formula  symmetry  system  theory  remark  result
Sr8RhAgAu2  P2/m, no. 10  -  DFT-r2SCAN  -  dNN(Sr–Rh) 2.95 angstrom; dNN(Sr–Au) 3.12 angstrom; dNN(Sr–Ag) 3.18 angstrom
NbMo3S4Se4  Pmm2, no. 25  Te_Se (next to 3 Mo), 1 out of 8  DFT-r2SCAN  doubtful: it includes the strain energy of another functional's geometry  substitutional energy 0.7 eV
C24H22Na2O12P4  P-1  -  r2SCAN+rVV10  -  single-crystal elastic constant C45 3.9 GPa; single-crystal elastic constant C46 -1.6 GPa; single-crystal elastic constant C56 -2.5 GPa
Hf3N4H  P4mm, no. 99  -  r2SCAN, from the optical spectrum  -  ωp,intra 5.10 eV
C17H15BrO2S  P-1, no. 2  -  r2SCAN+rVV10  -  electron effective mass along a direction 9° from [101] 7.7 m₀; electron effective mass along a direction 30° from [10−1] 16 m₀; conduction-band effective mass 3° off the ac-plane normal 43 m₀
PbSnS2  P3m1, no. 156  neutral Vac_Pb, 36-atom simulation cell, with respect to the elemental phases  r2SCAN+rVV10  -  formation enthalpy 1.4 eV
Fe5Zn2Al  I4/mmm, no. 139  -  DFT-r2SCAN  -  interband ε2 averaged over 800–2500 nm 50
Al6P2As3Sb  P3m1  -  DFT-HSE06  -  calculated smallest direct gap 1.206 eV; direction-averaged hole mass mh (harmonic mean) 0.289 m₀
Co4Ni3Pt  P2/m, no. 10  -  DFT-PBEsol  -  net magnetic moment μ 1.1 μB/atom
cubic Ca(111) on hexagonal Cr2AlC(0001)  -  -  r2SCAN+rVV10  -  W_sep 2.37 J/m2; smallest cross-interface atomic separation 2.83 angstrom; work function of the film minus that of the substrate -1.52 eV
AuZn2Sn  Cm, no. 8  -  DFT-r2SCAN  -  calculated energy band gap 0.0 eV
MgAg14Ga  Amm2, no. 38  -  DFT-r2SCAN  -  silver 4d density of states at the Fermi energy per eV per silver atom 0.049; gallium 4s density of states at the Fermi energy per eV per gallium atom 0.13; gallium 4p density of states at the Fermi energy per eV per gallium atom 0.71